{"compound": "Ba3CuMn2O9", "space_group": "P63/mmc", "method": "DFT-r2SCAN", "conventional cell volume (Z = 2) [Å³]": 378.6}
{"compound": "LaCuO", "space_group": "P4/nmm, tetragonal", "method": "mBEEF", "conventional cell volume [Å³]": 120.0, "number of atoms in the cell": 6, "volume per atom [Å³]": 20.00}
{"compound": "Ba2BiGaO6", "space_group": "Fm-3m, cubic", "method": "DFT-r2SCAN", "conventional cell volume [Å³]": 556.4, "number of formula units Z": 4}
{"compound": "Cu2Hg2In2Te3S3", "space_group": "P1, triclinic", "method": "DFT-PBEsol", "conventional cell volume (12 atoms) [Å³]": 317.7, "volume per atom [Å³]": 26.47}
{"compound": "SrPd4Sn6", "space_group": "I-42m", "method": "DFT-r2SCAN", "volume of the unit cell (22 atoms) [Å³]": 503.6}
{"compound": "Pt2AsN3", "space_group": "P21, monoclinic", "method": "DFT-r2SCAN", "unit-cell volume [Å³]": 152.9, "number of formula units Z": 2}
{"compound": "ZrTa2Si2", "space_group": "P4/mbm, tetragonal", "method": "DFT-PBEsol", "cell volume (10 atoms) [Å³]": 162.6}
{"compound": "MgCd2Sn2Se5", "space_group": "R3m, rhombohedral", "method": "DFT-PBEsol", "cell volume (hexagonal axes) [Å³]": 706.2, "number of formula units Z": 3}
{"compound": "Mg2Hg5Se2Te5", "space_group": "R3m, rhombohedral", "method": "DFT-PBEsol", "cell volume (hexagonal axes) [Å³]": 1358, "number of formula units Z": 3, "volume per atom [Å³]": 32.33}
{"compound": "K4HgAs2", "space_group": "R-3m", "method": "DFT-r2SCAN", "unit-cell volume (hexagonal axes, Z = 3) [Å³]": 799.5, "volume per atom [Å³]": 38.07}
{"compound": "ScAgSn", "space_group": "Ima2, orthorhombic", "method": "DFT-r2SCAN", "unit cell volume (36 atoms) [Å³]": 766.4, "volume per atom [Å³]": 21.29}
{"compound": "K2LiGdCl6", "space_group": "Fm-3m, cubic", "method": "r2SCAN+rVV10", "cell volume V (Z = 4) [Å³]": 1074}
{"compound": "Ga3BNAs3", "space_group": "Cm, monoclinic", "method": "DFT-HSE06", "cell volume [Å³]": 281.0, "number of atoms in the cell": 16, "volume per atom [Å³]": 17.56}
{"compound": "Ge4SnSSe4", "space_group": "R3m, rhombohedral", "method": "DFT-PBEsol", "cell volume V (hexagonal axes, 30 atoms) [Å³]": 667.7}
{"compound": "BaAg2HfO4", "space_group": "C2/m, monoclinic", "method": "MACE-MPA-0 (machine-learned potential)", "unit cell volume [Å³]": 296.8, "number of formula units Z": 2}
{"compound": "BiHgBr5", "space_group": "C2/c, monoclinic", "method": "r2SCAN+rVV10", "volume of the unit cell (Z = 4) [Å³]": 963.5, "volume per atom [Å³]": 34.41}